Simulation summary

Sc3GaN4 (space group I4/mmm) was studied in GGA-PBE, where its volume per atom equals 11.1 Å3/atom.
WSeTe (space group P-6m2, no. 187) was studied in rev-vdW-DF2, where its volume per atom equals 22.9 Å3/atom.
Within r2SCAN+rVV10, Ir2PtBe4 (space group I4/mmm) is found to have a volume per atom of 10.5 Å3/atom.
Within GGA-PBEsol, ordered K0.75Li0.25 (space group Fm-3m, no. 225) (remark: doubtful) is found to have a volume per atom of 55.8 Å3/atom.
RbSnI2Cl (space group Pnma, no. 62) was studied in HSE, where its volume per atom equals 41.0 Å3/atom.
LiBiSe2 (space group I41/amd) was studied in r2SCAN+rVV10, where its volume per atom equals 24.1 Å3/atom.
RbMg2InCl6 (space group P2_1/m, no. 11) was studied in HSE06+D3, where its volume per atom equals 24.0 Å3/atom.
BaTaN2 (space group R-3m) was studied in GGA-PBE, where its volume per atom equals 14.6 Å3/atom.